Calculated properties

Ba2Cu2Cd2S5 (C2/m), -2% uniaxial strain along [001] by PET-OMAD-S+D3(BJ) (machine-learned potential) → energy relative to the unstrained cell 2.325 meV/atom, uniaxial stress, positive in tension -1.823 GPa
AgFeSnSe4 (Imma), +2% biaxial strain in the (001) plane by GGA-PBEsol → longest distance from Ag to its first shell of neighbours 2.605 Å, strain normal to the (001) plane -2.459 %